First-principles data

Task: estimate the r2SCAN+rVV10 result for AlTe (space group P63/mmc).
Answer: density 4.09 g/cm³, energy relative to competing phases 3 meV per atom and E_coh 3.55 eV atom⁻¹

Task: estimate the r2SCAN+rVV10 result for C6H2O2Br4 (space group P21/c).
Answer: energy above hull (E_hull) 221 meV per atom, E_coh 4.64 eV atom⁻¹ and density 3.19 g/cm³

Q: What does r2SCAN meta-GGA give for PtAu8 (space group I4/mmm)?
A: The Re(ε) at 633 nm is -9.6 and the ε_2 at 633 nm is 11.

Task: estimate the r2SCAN meta-GGA result for Na2PdSe2 (space group Cmc21).
Answer: frequency of the most intense IR-active phonon 230 cm⁻¹, IR intensity of the most intense mode 198 km/mol, total integrated IR intensity 680 km/mol and highest longitudinal-optic (LO) polar mode frequency 249 cm⁻¹